Simulation summary

Within DFT (r2SCAN), KOCN (R3̄m) is found to have a V/N of 19.8 A^3/atom. Li₂SbNbO₆ (R3̄) was studied in DFT-PBEsol, where its me* equals 0.74 m0.